Simulation summary

At the MACE-MPA-0 (machine-learned potential) level, AlSr (Cmcm, No. 63) shows a cell volume of 268.6 Å³ and a number of atoms in the cell of 8.

According to r2SCAN+rVV10, Heusler Fe2SnTi (Fm-3m, No. 225) has a conventional cell volume of 228.0 Å³ and a number of formula units Z of 4.

According to WC, AgNiP (F-43m, No. 216) has a conventional cell volume (Z = 4) of 176.6 Å³ and a volume per atom of 14.72 Å³.

At the r²SCAN level, Ag12Pd5Sr2 (R-3m, No. 166) shows a volume of the unit cell (hexagonal axes, Z = 3) of 1089 Å³ and a volume per atom of 19.11 Å³.

According to HISS, CoSi3Zr2 (P6_3/mmc, No. 194) has a volume of the unit cell of 170.3 Å³ and a number of atoms in the cell of 12.

According to HSE, Ni6InPdSn3Sb (Pmm2) has a unit cell volume (Z = 1) of 197.1 Å³ and a volume per atom of 16.42 Å³.

According to r²SCAN, Hf3Zr9O4 (R32) has a unit cell volume (hexagonal axes) of 851.5 Å³ and a number of formula units Z of 3.

According to BLYP+D3(BJ), Ag2HgGeS4 (I-42m) has a unit-cell volume (16 atoms) of 377.5 Å³.